We ran PBEsol on KCl₃ (potassium trichloride) in R-3m, No. 166 and found that its formation energy is -1.07 eV per atom.

When Ni₅Pt₂Fe₃ in P3m1, No. 156 is calculated with PBEsol, the formation energy is 0.04 eV per atom.

We ran r2SCAN on FrRuS₂O₈ in C2/m, No. 12 and found that its formation energy is -1.49 eV per atom.

We ran r2SCAN on Ru₂Ni in Cmcm, No. 63 and found that its formation energy is 0.07 eV per atom.

When MnTa₂Mg in P4/nmm, No. 129 is calculated with r2SCAN, the formation energy is -0.04 eV per atom.

We ran r2SCAN on La2Pd2Si3 in Cmcm and found that its formation energy is -0.89 eV per atom.

We ran r2SCAN+U on Ca4Y2Al7Cr2SiO24 in P1 and found that its formation energy is -3.24 eV per atom.

When In2GaAs3 in I-4m2 is calculated with r2SCAN+rVV10, the formation energy is -0.37 eV per atom.

When Co₃Cr₂VTa₆ in Immm, No. 71 is calculated with AM05 (remark: doubtful: it includes the strain energy of another functional's geometry), the formation energy is -0.07 eV per atom.

When CoFeP2O7 in P1 is calculated with r2SCAN+U, the formation energy is -2.18 eV per atom.

We ran r2SCAN on Al₃PdSr₂ in R-3m, No. 166 and found that its formation energy is -0.43 eV per atom.

When SnRb₄GeTe₆ in P1, No. 1 is calculated with r2SCAN+rVV10, the formation energy is -0.79 eV per atom.

We ran r2SCAN+rVV10 on Cd3Hg3S2Se4 in P1 (remark: doubtful: it includes the strain energy of another functional's geometry) and found that its formation energy is -0.48 eV per atom.

We ran r2SCAN on Sc2Ir4SnGe in P4/nmm and found that its formation energy is -0.73 eV per atom.

When Sn₂Pd₆Sc in P-62m, No. 189 is calculated with r2SCAN, the formation energy is -0.62 eV per atom.

When InIr₈ in I4/mmm, No. 139 is calculated with r2SCAN, the formation energy is 0.07 eV per atom.

We ran AM05 on Mg2SiSe4 in P-3m1 and found that its formation energy is -0.87 eV per atom.

When GeC₃Cl in R32, No. 155 is calculated with r2SCAN, the formation energy is -0.25 eV per atom.

When BeCdSSe in R3m, No. 160 is calculated with HSE06, the formation energy is -0.76 eV per atom.

We ran r2SCAN on AgGaGeS₄ (AGGS) in I-4, No. 82 and found that its formation energy is -0.54 eV per atom.

When CoCdCaF₆ in P-31c, No. 163 is calculated with r2SCAN+U, the formation energy is -2.97 eV per atom.

When ZnBe3Te4 in P63mc is calculated with r2SCAN, the formation energy is -0.47 eV per atom.

When BiCsSe₂ in R-3m, No. 166 is calculated with r2SCAN+rVV10, the formation energy is -0.92 eV per atom.

When BiAl₅P₄ in R-3m, No. 166 (non-spin-polarized) is calculated with r2SCAN+rVV10, the formation energy is -0.48 eV per atom.